## ZrTiN2 [R-3m]
r²SCAN+D3(BJ)-ATM results
unit-cell volume (hexagonal axes): 128.6 Å³
number of atoms in the cell: 12

## TaAg [No. 123]
rMS-RPBEl results
unit-cell volume: 34.26 Å³
number of atoms in the cell: 2